Simulation summary

G₀W₀@r2SCAN, before the exciton run on Al7BN8 (space group Cm) finished: one-shot GW bandgap before subtracting the exciton binding energy = 5.83 eV
G₀W₀@r2SCAN, before the exciton run on cubic LiRhO2 finished: one-shot GW bandgap before subtracting the exciton binding energy = 3.21 eV
G₀W₀@r2SCAN, before the exciton run on SnNbO3F (space group P2_1/c, No. 14) finished: one-shot GW bandgap before subtracting the exciton binding energy = 3.67 eV